With SOGGA, we obtain for PtRb2Se2 (Immm, No. 71) ((100)-plane biaxial strain: +3.6%) an energy difference ΔE with respect to the unstrained lattice of 11.50 meV/atom and a mean in-plane stress σ∥ (positive = tensile) of 1.731 GPa.
With r²SCAN, we obtain for Ba3LaRh2O9 (P-3m1) a B/G of 2.29, a longitudinal wave velocity of 5.59 km s⁻¹, a shear wave velocity of 2.94 km s⁻¹, a mean sound speed of 3.29 km s⁻¹, a Debye temperature θD of 400 K and a minimal lattice thermal conductivity (k_min) of 1.1 W/(m K).